Computed values

Ba₂Pd₂Au₁₅ in R3̄m, no. 166 by DFT-r2SCAN => magnitude of the Pd quadrupole coupling constant 54.4 MHz, max. NQR freq. (Pd) 16.3 MHz
Ti₂V₂Al₃ in Cmmm, no. 65 by DFT-r2SCAN => magnitude of the V quadrupole coupling constant 1.21 MHz, max. NQR freq. (V) 0.255 MHz
C₂₄H₁₆Cl₂Cu₂N₂O₂ in P1̄, no. 2 by r²SCAN+rVV10 => magnitude of the Cu quadrupole coupling constant 46.4 MHz, max. NQR freq. (Cu) 25.4 MHz, electric field gradient Vzz at O 13.7 ×10²¹ V/m², electric field gradient asymmetry η at the oxygen nucleus 0.15, magnitude of the O quadrupole coupling constant 8.46 MHz, max. NQR freq. (O) 2.53 MHz
K₂FeCl₅·H₂O in Pnma, no. 62 by r²SCAN+U => magnitude of the H quadrupole coupling constant 0.250 MHz, max. NQR freq. (H) 0.196 MHz
Rb₂SrPbSb₂ in Ibam, no. 72 by r²SCAN+rVV10 => magnitude of the Sb quadrupole coupling constant 244 MHz, max. NQR freq. (Sb) 64.6 MHz
CrNi₆Zn in P4/mmm, no. 123 by DFT-r2SCAN => magnitude of the Zn quadrupole coupling constant 1.14 MHz, max. NQR freq. (Zn) 0.341 MHz
Sr2InGeSe5 in Cmc21 by r²SCAN+rVV10 => magnitude of the Ge quadrupole coupling constant 29.0 MHz, max. NQR freq. (Ge) 4.74 MHz
VMnCAs in P3̄m1, no. 164 by DFT-r2SCAN => magnitude of the Mn quadrupole coupling constant 10.2 MHz, max. NQR freq. (Mn) 2.97 MHz, electric field gradient Vzz at As -9.85 ×10²¹ V/m², electric field gradient asymmetry η at the arsenic nucleus 0.32, magnitude of the As quadrupole coupling constant 74.1 MHz, max. NQR freq. (As) 37.7 MHz
ordered PtGa₀.₇₅Al₀.₂₅ in R3, no. 146 by DFT-r2SCAN => magnitude of the Al quadrupole coupling constant 5.53 MHz, max. NQR freq. (Al) 1.66 MHz
TiMnC in P6̄2m, no. 189 by DFT-r2SCAN => magnitude of the Mn quadrupole coupling constant 39.0 MHz, max. NQR freq. (Mn) 11.7 MHz
HfZrNi in Ima2 by DFT-r2SCAN => magnitude of the Zr quadrupole coupling constant 31.8 MHz, max. NQR freq. (Zr) 8.93 MHz, electric field gradient Vzz at Ni -0.62 ×10²¹ V/m², electric field gradient asymmetry η at the nickel nucleus 0.84, magnitude of the Ni quadrupole coupling constant 2.42 MHz, max. NQR freq. (Ni) 1.34 MHz
Ra₃CaTa₂O₉ in P3̄m1, no. 164 by DFT-r2SCAN => magnitude of the Ta quadrupole coupling constant 348 MHz, max. NQR freq. (Ta) 74.6 MHz
BaGa₂Se₂S₂ in Cccm, no. 66 by r²SCAN+rVV10 => magnitude of the Ga quadrupole coupling constant 9.18 MHz, max. NQR freq. (Ga) 5.06 MHz, electric field gradient Vzz at Se -21.7 ×10²¹ V/m², electric field gradient asymmetry η at the selenium nucleus 0.50, electric field gradient Vzz at S -9.45 ×10²¹ V/m², electric field gradient asymmetry η at the sulfur nucleus 0.44
Ca2CuAl in Amm2 by DFT-r2SCAN => magnitude of the Al quadrupole coupling constant 3.14 MHz, max. NQR freq. (Al) 0.941 MHz
KSbSeS in P-1 by r²SCAN+rVV10 => magnitude of the S quadrupole coupling constant 20.6 MHz, max. NQR freq. (S) 11.4 MHz
SrMg₃Cu in P2₁/m, no. 11 by DFT-r2SCAN => magnitude of the Cu quadrupole coupling constant 17.0 MHz, max. NQR freq. (Cu) 8.95 MHz